DFT results

Q: What does HSE06 hybrid DFT give for neutral C at an interstitial site in Sc2HfN3 (P-3m1) (calculated in a cell of 24 atoms)?
A: The electronic density of states near the Fermi level (within about 0.4 eV) is 0.137 states/eV per atom.

Q: What does r2SCAN meta-GGA give for YCu4Au (F-43m)?
A: The bulk modulus is 131 GPa.

Task: estimate the r2SCAN meta-GGA result for Sr5MgZn4 (P4/mmm).
Answer: ε2 at 3 eV excluding the intraband (Drude) term 4.2 and ε2 at 5 eV excluding the intraband (Drude) term 3.7

Task: estimate the r2SCAN+rVV10 result for Rb2K2HgSb2 (R-3m).
Answer: u_rms,∥c(Sb, 298 K) 0.148 Å and r.m.s. amplitude of thermal vibration of Sb transverse to the c-axis at T = 298 K 0.176 Å

Q: What does r2SCAN with HSE06 band edges give for a substitutional C impurity at the O site in La2AgP2O (C2/m) (remark: further charges may be stable)?
A: The no. of unpaired electrons for defect charge -1 is 1 and the no. of unpaired electrons for defect charge -2 is 0.00.

Q: What does r2SCAN meta-GGA give for Y3Au2Al3 (P-62m)?
A: The bare Drude plasma energy is 3.98 eV, the smallest eigenvalue of the unscreened plasma frequency tensor is 2.80 eV, the lowest plasmon frequency is 13.72 eV, the plasmonic figure of merit −ε′/ε″ at 633 nm is 0.64, the solar absorptance at zero transmittance is 35 % and the T_vis of a 10 nm film is 31 %.

Task: estimate the r2SCAN with HSE06 band edges result for H at an interstitial site in delafossite YCuO2 (R-3m).
Answer: 0–0 transition energy for hole capture starting from charge state -1 2.28 eV, Franck–Condon shift for hole capture at charge -1 0.48 eV, average phonon energy for hole capture in charge state -1 64 meV, lower bound to the Huang-Rhys S factor for hole capture at a centre in charge state -1 7.6, classical hole capture barrier from the configuration coordinate diagram (initial charge -1) 1.67 eV and free-to-bound emission peak (radiative hole capture, initial q = -1) 1.80 eV

Task: estimate the GGA-PBEsol result for ZnSnAsSb (R3m).
Answer: formation energy per atom -0.05 eV per atom

Task: estimate the r2SCAN meta-GGA result for PrCoSi (P4/nmm) (remark: 4f moments left out).
Answer: maximum magnetic moment on an individual atom 0.86 μB, magnetization 0.00 T, modulus of the electron spin polarization P(EF) 0.00 % and energy change from FM to the most stable non-FM ordering -9 meV per magnetic atom

Task: estimate the Stillinger-Weber (force field) result for CdHg3ZnS5 (R3m) (at 1.5 gigapascals).
Answer: lowest optical phonon frequency at Γ (imaginary shown as negative) 35.87 cm⁻¹

Task: estimate the PET-OMAD-S (machine-learned potential) result for Nb2V3Al (R-3m) (-2.4% biaxial strain parallel to (11-20)).
Answer: lowest optical phonon frequency at Γ (imaginary shown as negative) 121.0 cm⁻¹

Task: estimate the r2SCAN+SOC result for a neutral Au vacancy in BaInAuGe2 (I4mm) (25-atom cell, from the pure elements) (remark: doubtful: it includes the strain energy of another functional's geometry).
Answer: defect formation energy 1.87 eV